Computed values

FeSi-type OsSi (P2_13) / HSEsol / median energy of the optical transitions: 4.296 eV
Pd3ZnO6 (Cmmm), -1.5% strain along the [010] axis, no transverse cell relaxation / r²SCAN / median energy of the optical transitions: 2.767 eV / energy relative to the unstrained cell: 3.005 meV/atom / uniaxial stress, positive in tension: -5.501 GPa
Si (P4_2/mnm) / optPBE-vdW / median energy of the optical transitions: 3.768 eV / energy relative to the P43212 structure: -41.19 meV/atom
ordered Rb0.5K0.5O (Aem2), 1/1 SL / PBE0 / median energy of the optical transitions: 13.13 eV